crystal; symmetry; system; method; remark; result; experiment
Sc4MoAl3; I4/mmm; -; PET-MAD-S 1.6 (machine-learned potential); -; "shear modulus (VRH average) 53.34 GPa; Hill Young's modulus EH 132.9 GPa; second-order elastic constant C11 173.7 GPa; second-order elastic constant C12 17.64 GPa; second-order elastic constant C13 67.51 GPa; second-order elastic constant C33 132.8 GPa"; -
ferroelectric LiNbO3; -; -; HSE06; -; "crystallographic density Dx 4.672 g/cc; average nearest-neighbor distance ⟨dNN⟩ 1.906 Å; lattice parameter a 5.130 Å; cell length c 13.83 Å; shortest distance between niobium and a neighbouring atom 1.867 Å"; density 4.64 g/cm³ (298 K), a = 5.15, c = 13.864 Å (single crystal, congruent composition, Li/Nb = 0.944)
CuGa2O4; I4_1/amd; -; HSE06; -; calculated minimum vertical gap between the valence and conduction bands 3.08 eV; -
Cu2ZnHfS4; I-42m; absolute temperature 300 K; r²SCAN; -; "lattice thermal conductivity κL 3.8 W m-1 K-1; monoisotopic lattice thermal conductivity 3.8 W m-1 K-1; phonon thermal conductivity κph in grains of size 100 nm 2.3 W m-1 K-1; lattice thermal diffusivity (D_lat) 2.0 mm²/s; isochoric volumetric heat capacity 1.91 MJ/(m³ K); heat-capacity-weighted relative anharmonic linewidth (% of phonon frequency) 1.9"; -
Ti2CuAl; Amm2; -; PBEsol; -; lowest zone-center optical phonon frequency (negative if imaginary) 117.5 1/cm; -
Cs6OTe2; Fm-3m; -; r²SCAN; without LO-TO splitting; highest optical phonon frequency at Γ 243 1/cm; -
K2Mn(SO4)2·2H2O; P-1; -; PBE+D3; D3 may have made this false; formation enthalpy -1.54 eV/atom; K2Mn(SO4)2(H2O)2 (phase not stated): formation enthalpy -743.7 kcal/mol (298 K)
LaInO; P4/nmm; -; r²SCAN; -; formation enthalpy -2.28 eV/atom; -
Rb2Be2Si2O7; Pnn2; -; r²SCAN; signs depend on the cell's orientation; "purely electronic Pockels coefficient r13 0.06 pm/V; purely electronic Pockels coefficient r33 -0.03 pm/V; purely electronic Pockels coefficient r51 0.06 pm/V; purely electronic Pockels coefficient r23 -0.09 pm/V; purely electronic Pockels coefficient r42 -0.09 pm/V"; -
MgPt2In2; Pmmn; -; r²SCAN; -; D(EF) with spin-orbit interaction 0.41 per eV per atom; -
MgZr2Ti; P4/mmm; -; r²SCAN; -; "number of 4d electrons per zirconium atom in filled states 3.4; occupied Zr 4d band center relative to the Fermi level -1.29 eV; number of 3d electrons per titanium atom in filled states 2.8; occupied Ti 3d band center relative to the Fermi level -1.22 eV"; -
Li3TlIn2O6; C2/m; -; r²SCAN; -; "minimum lithium–oxygen bond distance d_min 2.15 Å; minimum indium–oxygen bond distance d_min 2.19 Å; minimum thallium–oxygen bond distance d_min 2.28 Å"; -
C11H7N; P2_1; -; r2SCAN+rVV10; -; "number of 2p electrons per carbon atom in filled states 2.8; barycentre of the filled part of the C 2p band referenced to the valence band edge Ev -4.83 eV; number of 1s electrons per hydrogen atom in filled states 0.7; barycentre of the filled part of the H 1s band referenced to the valence band edge Ev -5.84 eV; number of 2p electrons per nitrogen atom in filled states 3.5; barycentre of the filled part of the N 2p band referenced to the valence band edge Ev -3.40 eV"; -
CrCo4Ga3; P4/mmm; -; HSE06; -; calculated E_gap 0.00 eV; -
LiFeO2; Cmcm; -; PBEsol+DMFT; -; "long-time d-shell moment in the paramagnet (maximum over sites) 4.704 μB; maximum instantaneous local moment of a d shell 4.730 μB"; -
Fm-3m Cu(100) on Fm-3m BaO(100); -; -; r2SCAN+rVV10 with HSE06 band edges; this method failed a lab check: a barrier's change between two metals on one substrate; "φBn 0.951 eV; φBp 2.28 eV"; -
phosphorene/HfS2 bilayer; -; -; HSE06 with r2SCAN's spin-orbit shift; -; "calculated bandgap of HfS2 2.007 eV; calculated bandgap of phosphorene 1.554 eV"; -
Mn2Fe3Sb(PO4)6; R3; -; HSE06; -; calculated E_gap 3.51 eV; -
C6H14O5; C2; -; HSE06+D3(BJ); -; calculated E_gap 7.33 eV; -
Ni15CuAl4; P4/mmm; neutral Va_{Al} center, 2h site at (0.5, 0.5, 0.2), Al-rich conditions; r²SCAN; -; E_form 3.52 eV; -
Cu2(CH4N2S)(CN)2; P2_1; -; r²SCAN; -; magnetic moment per atom 0.00 μB per atom; -
Ca2GaAlO5; Ima2; -; r²SCAN; signs depend on the cell's orientation; "lattice contribution to the linear electro-optic coefficient r13 0.69 pm/V; lattice contribution to the linear electro-optic coefficient r33 -0.92 pm/V; lattice contribution to the linear electro-optic coefficient r51 0.58 pm/V; lattice contribution to the linear electro-optic coefficient r23 0.39 pm/V; lattice contribution to the linear electro-optic coefficient r42 0.02 pm/V"; -
BaNiN3; C2/m; -; r²SCAN; -; "first-order pressure coefficient of the electronic gap -31.1 meV/GPa; calculated derivative of the band gap with respect to ln V 1.11 eV; calculated volume deformation potential of the minimum direct band gap 0.92 eV; bulk modulus (K) 35.6 GPa"; -
MgAuZn; P6_3/mmc; -; r²SCAN; -; "L* 89; CIELAB a* 6; CIE 1976 b* coordinate 8; C* (CIELAB color) 10"; -